LaPdSb3 (No. 57) was studied in r2SCAN+rVV10, where its bulk modulus equals 75 GPa.

Hf3TiSe5Te3 (No. 156) was studied in r2SCAN+rVV10, where its lowest optical phonon at the zone centre (negative if imaginary) equals 14.28 cm⁻¹.

Within HSE06, Nb3N2 (No. 71) (temperature: 60) (remark: without scattering by electrons; metallic, and in good metals electrons carry most of the heat; the lattice part leaves out scattering by electrons, so may be too high) is found to have a lattice thermal conductivity in its best direction at 60 K by the Boltzmann equation in HSE06 of 205.16 W/(m K), a mean lattice thermal conductivity with one isotope of each element at 60 K by the Boltzmann equation in HSE06 of 185.05 W/(m K), a lattice thermal conductivity along a at 60 K by the Boltzmann equation in HSE06 of 193.12 W/(m K), a lattice thermal conductivity along b at 60 K by the Boltzmann equation in HSE06 of 156.69 W/(m K) and a lattice thermal conductivity along c at 60 K by the Boltzmann equation in HSE06 of 205.16 W/(m K).

CsNp2F8 (C2/m) was studied in r2SCAN, where its volume equals 16.6 Å³/atom.

BaSrAlNbO6 (No. 216) was studied in HSE06, where its calculated band gap equals 4.49 eV.

RbScCl4 (No. 60) was studied in r2SCAN+rVV10, where its distance to the next valence band equals 0.00 eV.

Within r2SCAN, SrCd2Ga2 (No. 139) is found to have a strain at the best match to diamond(001) that keeps its symmetry of 10.9 %, a smallest cell that fits diamond(001) within 2% of 82 Å², a strain at the best simple match to diamond(001) that keeps its symmetry of 10.9 % and a strain at the best simple match to diamond(001) of 10.9 %.

Within vdW-DF2, a (110) thin film of Y4PtIn3 (~10 Å thick, indexed on the ordered crystal's axes, outermost Y replaced by Lu) is found to have a density of states within about 0.2 eV of the Fermi level of 0.796 states/eV per atom.

Ca2YW2O8(AsO4) (No. 88) (T/K = 600) was studied in r2SCAN, where its lattice thermal conductivity equals 1.5 W/(m K), its isotopically pure lattice thermal conductivity equals 1.5 W/(m K), its lattice thermal conductivity in 100 nm grains equals 1.4 W/(m K), its lattice thermal diffusivity equals 0.48 mm²/s, its isochoric heat capacity equals 3.02 MJ/(m³ K) and its heat capacity weighted anharmonic linewidth percent of frequency equals 4.9.

Within Boltzmann equation in r2SCAN, ZnGa2S4 (P-42m) is found to have a share of the lattice thermal conductivity that is tunnelling between modes at 300 K by the Boltzmann equation in r2SCAN of 0.49 %, a ratio of the best direction's lattice thermal conductivity to the worst's at 300 K by the Boltzmann equation in r2SCAN of 1.18, a lattice thermal conductivity in its worst direction at 300 K by the Boltzmann equation in r2SCAN of 14.13 W/(m K), a mean width of the phonons, as a share of their frequency, at 300 K by the Boltzmann equation in r2SCAN of 0.70 %, a mean lattice thermal conductivity at 300 K by the Boltzmann equation in r2SCAN of 15.83 W/(m K) and a mean lattice thermal conductivity in r2SCAN at 300 K in grains of 20 nm of 3.4 W/(m K).

Within r2SCAN, anti-Th3P4-type Nd4Bi3 (remark: 4f moments left out) is found to have a magnetic moment of 0.36 μB/atom.

Zn at the Pt position (Zn_Pt) in NbMo5Pt2 (No. 115) (substitution level 1/8) was studied in rev-vdW-DF2 (remark: doubtful: it includes the strain energy of another functional's geometry), where its substitution energy equals 0.68 eV.